First-principles data

In3NPAs (space group Imm2) by r²SCAN -> conventional cell volume (Z = 2) 272.4 Å³, volume per atom 22.70 Å³
Zr2Be3Zn (space group P6_3/mmc) by r²SCAN -> conventional cell volume (Z = 2) 167.0 Å³
Sc2AlN3 (space group C2/m) by GGA-PBEsol -> conventional cell volume (24 atoms) 245.7 Å³
LiPdAl2 (space group Fm-3m) by GGA-PBE -> conventional cell volume (Z = 4) 227.7 Å³
SrAl2ZrO6 (space group R32) by GGA-PBE -> conventional cell volume (hexagonal axes) 317.0 Å³, number of formula units Z 3, volume per atom 10.57 Å³
CBrN (space group I4mm) by HSE06+D3 -> conventional cell volume 166.6 Å³, number of formula units Z 2, volume per atom 27.76 Å³
Ag4Cd2Si2Se7S (space group Pm) by r²SCAN -> conventional cell volume 403.8 Å³, number of formula units Z 1
TiV2SnS8 (space group P2/m) by rVV10 -> conventional cell volume (Z = 1) 238.6 Å³
Sb2Te2S (space group R-3m) by r2SCAN+rVV10 -> conventional cell volume (hexagonal axes, Z = 3) 449.5 Å³
B4 MgO by r²SCAN -> conventional cell volume (Z = 2) 46.95 Å³
Mn2O(PO4) (space group C2/c) by r2SCAN+U -> conventional cell volume (32 atoms) 369.6 Å³
Mg2NiAg (space group Fm-3m) by r2SCAN+rVV10 -> conventional cell volume 250.8 Å³, number of atoms in the cell 16